Calculated properties

[r2SCAN] LaIr2P2 [P4/nmm], 193Ir Mössbauer spectrum: site-averaged isomer shift δ_IS (rel. to Ir metal) = -0.24 mm/s
[HISS] YPdP [P63/mmc], +3% biaxial strain in the (0001) plane, other dimensions held (remark: without LO-TO splitting): top zone-centre optical mode = 257 1/cm
[r²SCAN+rVV10] Rb3CaCe3S8 [R-3m]: intraband plasma frequency = 0.13 eV, rms electron group velocity at E_F = 0.12 ×10⁵ m/s, product of electrical resistivity ρ and carrier mean free path λ = 401 ×10⁻¹⁶ Ω m², lowest plasma frequency ω_p = 0.02 eV, maximum plasma energy ħω_p = 0.16 eV, ρλ product along the best axis = 271 ×10⁻¹⁶ Ω m²
[r²SCAN with HSE06 band edges] ZB GaAs, tungsten at an interstitial site (W_i): full width at half maximum of the emission band at 300 K for hole capture at charge 0 = 0.23 eV
[HSE06] Nb6VPd(100) surface [I4/mmm], 6.9 Å film (remark: doubtful: it includes the strain energy of another functional's geometry): E_surf = 2.37 J/m^2
[r²SCAN+U] La2CoGaO6 [R-3] (remark: without LO-TO splitting): top zone-centre optical mode = 732 1/cm
[r²SCAN + SOC] C6H9NO7S [P-1]: spin splitting of the valence band = 0.00 meV, k-linear spin-splitting coefficient of the valence band = 0.00 eV Å, conduction-band spin splitting = 0.00 meV, spin-splitting parameter α of the conduction band = 0.00 eV Å
[r²SCAN+D3(BJ)] CdAs2 [I4122], +2% biaxial strain in the (110) plane, other dimensions held: median ħω of optical transitions = 3.222 eV
[HSE06 + SOC] Ba2CuO2Cl [R-3m], hole transport (remark: The holes are so heavy that they may hop rather than move in bands, which the calculation assumes): maximum PF/τ at 300 K = 16 ×10¹⁰ W/(m K² s), maximum PF/τ at 600 K = 20 ×10¹⁰ W/(m K² s), maximum PF/τ at 900 K = 20 ×10¹⁰ W/(m K² s)
[r²SCAN+rVV10 shifted to the HSE06 gap] C22H34Al2N2 [P-1]: refractive index at 589 nm in a direction 8° from the a axis = 1.56, n (E ∥ b, λ = 589 nm) = 1.76, n (λ = 589 nm, E nearly ⊥ ab) = 1.93
[r2SCAN] Cs2SrZn2S4 [C2/m] (remark: without LO-TO splitting): top zone-centre optical mode = 318 1/cm
[r2SCAN] Ca2La2MgTi3O12 [P1]: wavenumber ν̃ of the most intense IR line = 115 1/cm, maximum IR mode intensity = 4561 km/mol, IR intensity summed over all modes = 28921 km/mol, ω_LO,max = 774 1/cm
[r2SCAN] ZrTi2Ni9 [R-3m]: 400–700 nm absorption cross section per volume of a sphere in water in the small-particle limit = 8.5 μm²/μm³, 700–1350 nm absorption cross section per volume of a sphere in water in the small-particle limit = 2.2 μm²/μm³
[r²SCAN+rVV10] KYZnSe3 [Cmcm]: K-site V_zz = 0.077 ×10²¹ V/m², (V_xx − V_yy)/V_zz at the K site = 0.23, magnitude of the K quadrupole coupling constant = 0.112 MHz, highest zero-field quadrupole resonance frequency of the K nuclei = 0.057 MHz, Y-site V_zz = 4.05 ×10²¹ V/m², (V_xx − V_yy)/V_zz at the Y site = 0.12
[r2SCAN] Ca3MgIn2 [P4/mmm]: CIE L* = 82, CIELAB a* = -2, b* coordinate in CIELAB colour space = 2, CIELAB chroma = 3
[r²SCAN+rVV10] NaAg2SnF8 [P2/m]: average Bader charge of Na = 0.91 e, average Bader charge of Ag = 1.06 e, average Bader charge of Sn = 2.82 e, average Bader charge of F = -0.73 e
[r2SCAN] CoZn2In [P21/c]: magnetization M = 0.25 Bohr magnetons per atom
[MACE-MPA-0 (machine-learned potential)] MgMnNi4Au2N2 [I4/mmm], -2% biaxial strain in the (100) plane (remark: not the ground state; without LO-TO splitting): top zone-centre optical mode = 585 1/cm
[r2SCAN] Ag with I in solid solution (500 K): Gibbs free energy of grain boundary segregation = -0.677 eV, segregation energy at the most favourable site = -0.850 eV, volume misfit of the solute atom = 17.1 Å^3
[r²SCAN+rVV10] amorphous Hf59Zr41 oxynitride with 39% N (remark: a learned potential made the glass): harmonic heat capacity at 100 K = 0.125 J/g·K, harmonic heat capacity at 150 K = 0.187 J/g·K, harmonic heat capacity at 200 K = 0.236 J/g·K, harmonic heat capacity at 250 K = 0.273 J/g·K, harmonic heat capacity at 300 K = 0.300 J/g·K, harmonic heat capacity at 400 K = 0.334 J/g·K
[r2SCAN] SrInSn2 [P4/mmm]: product of resistivity and electron mean free path along the least favourable axis = 33.6 ×10⁻¹⁶ Ω m²
[HSE06] GaAl3N2Sb2 [Cmm2]: V/N = 18.8 Å³ per atom
[r2SCAN] BaPdPt2Si2 [P-3m1]: elastic shear modulus = 39.3 GPa, Young's modulus of elasticity = 105 GPa, Poisson's ratio = 0.34, mass density = 9.70 g/cc, incompressibility K = 106 GPa, universal anisotropy = 0.79
[HSE06] C13H15FN2O2 [C2/c]: calculated VBM–CBM gap = 2.78 eV